Calculated properties

Formula & Space group & Theory & Remark & Result \\
\hline
LiAl5S4Se4 & P-42m & PET-OMAD-S (machine-learned potential) & - & cell volume V (Z = 1) 311.1 Å³ \\
ScLa2 & C2/m & DFT (r2SCAN) & - & cell volume V (Z = 4) 406.2 Å³; volume per atom 33.85 Å³ \\
PdCu2K3Br9 & P-3m1 & r2SCAN+U+rVV10 & - & cell volume V 400.4 Å³; number of atoms in the cell 15 \\
C6Al2Cl10N2S4 & P-1 & PET-MAD-S 1.6+D3(BJ) (machine-learned potential) & - & cell volume V (24 atoms) 523.5 Å³; volume per atom 21.81 Å³ \\
Al4Se3S & P3m1 & SevenNet-l3i5+D3(BJ) (machine-learned potential) & - & cell volume V (8 atoms) 193.2 Å³ \\
Pd3Ni & P4/mmm & DFT (r2SCAN) & - & cell volume V 55.80 Å³; number of atoms in the cell 4 \\
Al2InN3 & P3m1 & DFT (LDA) & - & cell volume V 70.62 Å³; number of atoms in the cell 6 \\
FeSr2AsO6 & Fm-3m & r2SCAN+U & - & cell volume V 456.0 Å³; number of formula units Z 4 \\
CoNiSi2 & Pmc21 & DFT-PBEsol & - & cell volume V (8 atoms) 92.73 Å³ \\
Al4RhY2Ge2 & I4/mmm & DFT-PBEsol & - & cell volume V (18 atoms) 337.1 Å³ \\
L12 Rh3Nb & - & MACE-MPA-0 (machine-learned potential) & - & cell volume V 59.82 Å³; number of atoms in the cell 4 \\
InPdTi & P63/mmc & r2SCAN+D3(BJ) & - & cell volume V 101.5 Å³; number of formula units Z 2; volume per atom 16.92 Å³ \\
Tm2ZnS4 & Pnma & r2SCAN+D4 & - & cell volume V 639.0 Å³; number of formula units Z 4; volume per atom 22.82 Å³ \\
MgPtPdSi & F-43m & DFT (r2SCAN) & - & cell volume V 230.7 Å³; number of atoms in the cell 16 \\
TaSbSe5 & Pm & DFT-PBEsol & doubtful: it relaxed to a cell whose proportions differ from the given one's by over 8% & cell volume V (Z = 1) 231.1 Å³; volume per atom 33.01 Å³ \\
InFe2BiO6 & R3 & r2SCAN+U & - & cell volume V (hexagonal axes) 356.4 Å³; number of formula units Z 3; volume per atom 11.88 Å³ \\
RuCaKCl6 & P-31c & r2SCAN+rVV10 & - & cell volume V 501.1 Å³; number of formula units Z 2; volume per atom 27.84 Å³ \\
rock-salt VN & - & PBE0 & - & cell volume V (8 atoms) 73.20 Å³ \\
LiMgH2 & P4/mmm & vdW-DF & - & cell volume V (Z = 1) 49.63 Å³ \\
Zr2TiNi2 & P4/mbm & DFT (r2SCAN) & - & cell volume V 167.1 Å³; number of formula units Z 2; volume per atom 16.71 Å³ \\
Ga5AlP4As2 & Cm & DFT-PBEsol & - & cell volume V (24 atoms) 503.2 Å³ \\
ferrite (Fe) & - & DFT-PBE & - & cell volume V (2 atoms) 22.71 Å³; volume per atom 11.36 Å³ \\
WHf4C5 & Immm & DFT-PBEsol & - & cell volume V (Z = 2) 235.6 Å³ \\
GaCa3O & Pm-3m & DFT-PBEsol & - & cell volume V (5 atoms) 106.4 Å³ \\
ordered Sn0.25Ge0.375Si0.375 & P3m1 & LAK & - & cell volume V 206.2 Å³; number of atoms in the cell 8; volume per atom 25.78 Å³ \\
SnV3O8 & Immm & DFT (r2SCAN) & - & cell volume V 248.5 Å³; number of formula units Z 2 \\
Ga2Ti & P6/mmm & MACE-MPA-0 (machine-learned potential) & - & cell volume V 45.88 Å³; number of atoms in the cell 3 \\
CdUSr2O6 & Fm-3m & PBEsol+U & - & cell volume V 615.0 Å³; number of formula units Z 4 \\
ordered Ga0.5Al0.5Bi & Ama2 & PET-OMAD-S (machine-learned potential) & - & cell volume V (32 atoms) 1021 Å³ \\
FeMoP & P-62m & DFT (r2SCAN) & - & cell volume V 109.9 Å³; number of atoms in the cell 9 \\
Pb2SeBr2 & R-3m & r2SCAN+rVV10 & - & cell volume V (hexagonal axes) 488.2 Å³; number of atoms in the cell 15 \\
Gd2O3 & Ia-3 & rev-vdW-DF2 & - & cell volume V 1260 Å³; number of atoms in the cell 80 \\